[MACE-MPA-0+D3(BJ) (machine-learned potential)] Ba2Zr3O8 (C2/m): volume of the conventional unit cell = 439.5 Å³, number of atoms in the cell = 26, volume per atom = 16.90 Å³
[r2SCAN] LaAg3AlTa3O12 (#167): volume of the conventional unit cell (hexagonal axes) = 1439 Å³, number of formula units Z = 6
[r2SCAN] W2Rh4CuNi (#129): volume of the conventional unit cell = 217.1 Å³, number of formula units Z = 2, volume per atom = 13.57 Å³
[r2SCAN] AgCd2AlS4 (#40): volume of the conventional unit cell (Z = 4) = 746.5 Å³